DFT results

LuAlF6 (space group C2/m) was studied in r2SCAN, where its volume of the unit cell equals 233.9 Å³ and its number of formula units Z equals 2.
Within PBEsol, MnP-type IrSi (space group Pnma) is found to have a unit cell volume (Z = 4) of 112.3 Å³.
Within PBEsol+D3, CaH2 (space group Fm-3m) is found to have a cell volume V (12 atoms) of 150.7 Å³.
BiMgS2Cl (space group Pnma) was studied in r²SCAN+rVV10, where its volume of the conventional unit cell equals 448.0 Å³, its number of formula units Z equals 4 and its volume per atom equals 22.40 Å³.
CaAu2 (space group Imma) was studied in MACE-MPA-0 (machine-learned potential), where its volume of the conventional unit cell equals 276.0 Å³ and its number of atoms in the cell equals 12.
Y2ScRhAl3Si2 (space group Amm2) was studied in r2SCAN, where its cell volume equals 333.2 Å³ and its number of formula units Z equals 2.
Within r²SCAN+rVV10, Pd13Ge2 (space group P-1) is found to have a cell volume of 220.8 Å³, a number of atoms in the cell of 15 and a volume per atom of 14.72 Å³.
Within r2SCAN, CsCl-type RhIn (space group Pm-3m) is found to have a volume of the unit cell of 33.06 Å³ and a number of atoms in the cell of 2.
Cd3In (space group Pm-3m) was studied in PBE, where its volume of the conventional unit cell equals 95.80 Å³ and its number of formula units Z equals 1.
Ba4MnNi3As4N2 (space group P1) was studied in PBEsol, where its volume of the conventional unit cell (Z = 1) equals 282.8 Å³ and its volume per atom equals 20.20 Å³.
FeZn2InN (space group P4/mmm) was studied in AM05 (remark: not the ground state), where its conventional cell volume (Z = 1) equals 68.30 Å³.
PbCd2STe2 (space group Imm2) was studied in PET-OMAD-S (machine-learned potential), where its unit cell volume (Z = 2) equals 410.5 Å³.